Task: estimate the GGA-PBEsol result for Cr2TaNbC4 (R-3m).
Answer: unit cell volume (hexagonal axes) 233.9 Å³, number of atoms in the cell 24 and volume per atom 9.745 Å³

Task: estimate the GGA-PBEsol result for TiVMo6N8 (P-3m1).
Answer: cell volume V (Z = 1) 153.5 Å³

Q: What does r²SCAN give for monoclinic Co₇Ge (C2/m)?
A: The conventional cell volume is 180.0 Å³, the number of formula units Z is 2 and the volume per atom is 11.25 Å³.

Task: estimate the GGA-PBEsol result for Ba3MoO6 (C2/m).
Answer: volume of the unit cell 329.2 Å³ and number of atoms in the cell 20